DFT results

When a crystalline Ti3ZrN4 gate electrode on amorphous Al2O3, interfacial oxygen 2 nm⁻² is calculated with DFT-r2SCAN (remark: a learned potential made the glass; this method failed its lab check), the Φ_m,eff is 3.910 eV.
We ran DFT-r2SCAN on PtTi2Zn in No. 139 and found that its bare Drude plasma energy is 5.32 eV, its energy of the lowest plasmon mode is 13.51 eV, its plasmonic figure of merit −ε′/ε″ at 633 nm is 0.29, its solar energy absorption of an opaque layer is 39 %, its daylight transmission at 10 nm thickness is 31 % and its hyperbolic bandwidth is 0.00 eV.
When FFeO4Se in No. 2 is calculated with r2SCAN+U, the electric field gradient V_zz at Se is -1.87 ×10²¹ V/m², the η_Q(Se) is 0.63, the electric field gradient V_zz at F is 11.3 ×10²¹ V/m² and the η_Q(F) is 0.23.
Experiment gives C2SiTi3 (P63/mmc) a = 3.062 Å (hexagonal) and a density of 4.53 g/cm³ (theoretical (X-ray) density). We ran DFT-r2SCAN on C2SiTi3 in No. 194 and found that its lattice parameter along the a axis is 3.066 Å, its c is 17.70 Å, its mass per unit volume is 4.511 g/cm^3 and its ⟨d_NN⟩ is 2.205 Å.
When Al3Nb12Ti in No. 47 is calculated with DFT-r2SCAN, the bulk elastic modulus is 166 GPa.
We ran DFT-r2SCAN on CsF3Pu in No. 12 and found that its energy above hull (E_hull) is 99 meV per atom, its cohesive energy E_c is 4.63 eV per atom, its mass per unit volume is 6.35 g/cm^3 and its formation energy with SOC is -3.267 eV per atom.
We ran r2SCAN+rVV10 with HSE06 band edges on P63/mmc Nb2AlC(0001) on I41/a BaWO4(101) (remark: this method failed a lab check: a barrier's change between two metals on one substrate) and found that its barrier height Φ_Bn is 1.10 eV and its barrier height Φ_Bp is 5.12 eV.
We ran DFT-HSE06 on HoNa2S4Sb in No. 10 (remark: 4f levels left out) and found that its computed minimum direct energy gap is 2.28 eV, its bandgap calculated with spin–orbit coupling (SOC) is 2.04 eV and its computed smallest direct gap including spin–orbit coupling (SOC) is 2.23 eV.
When AuIn5Te8 in C2 is calculated with r2SCAN+rVV10 and r2SCAN, the orientationally averaged clamped-ion permittivity is 10.43.
When Ga2S2Te2Zn in No. 1 is calculated with r2SCAN+SOC, the S (undoped, highest-σ direction, 900 K) is -307 uV/K, the intrinsic S at T = 900 K along the principal axis with the second-largest σ is -732 uV/K and the intrinsic Seebeck coefficient along the least conductive principal axis at 900 K is -924 uV/K.
When Al on C's site in Al4CO4 in Cmc21 is calculated with r2SCAN with HSE06 band edges (remark: further charges may be stable), the ZPL position for hole capture by a center of charge -1 is 3.37 eV, the reorganisation energy λ for hole capture by a centre of charge -1 is 0.56 eV, the luminescence band maximum for radiative capture of a hole by the defect with charge -1 is 2.82 eV and the FWHM at 300 K of the luminescence from hole capture by a centre of charge -1 is 0.56 eV.
We ran DFT-HSE06 on CdAl4SbAs3Se in Pm (+0.75% biaxial strain in the (100) plane) and found that its effective mass of electrons is 0.13 mₑ.
When C13H13NOS in No. 7 is calculated with r2SCAN+rVV10, the mean net atomic charge of C from Bader analysis is 0.03 e, the mean net atomic charge of H from Bader analysis is 0.16 e, the mean net atomic charge of O from Bader analysis is -1.23 e, the mean net atomic charge of N from Bader analysis is -1.23 e and the mean net atomic charge of S from Bader analysis is 0.00 e.
We ran DFT-r2SCAN on pyrochlore Lu2O7V2 (at 4 GPa) (remark: doubtful: the average over energy may be far from the value at the Fermi level itself, and can even change the other way) and found that its density of electronic states g(E) within roughly 0.4 eV on either side of the Fermi level is 0.225 states/eV per atom.
When CuInSn in No. 131 (on the lattice of AuInSn) is calculated with DFT-PBEsol, the ρ_0λ along c is 11.15 10⁻¹⁶ Ω m².
When Rb2HgF8 in C2/m is calculated with DFT-r2SCAN, the energy above hull (E_hull) is 28 meV per atom, the cohesive energy E_c is 2.44 eV per atom, the mass per unit volume is 4.27 g/cm^3 and the formation energy with SOC is -1.637 eV per atom.